Calculations on Hf2CSn (space group P63/mmc) (on the lattice of Nb2CSn) with r2SCAN yield a calculated band-gap energy of 0.00 eV. Experiment gives Si0.5Ge0.5 (alloy, amorphous) an optical gap of 1.43 eV (film, hydrogenated a-Si,Ge:H, about 50 at.% Ge, magnetron sputtered, Tauc plot). Calculations on zincblende Si0.5Ge0.5 (+1.5% (001) biaxial strain, out-of-plane dimension fixed) with PBE0@PBE yield a calculated band-gap energy of 1.57 eV.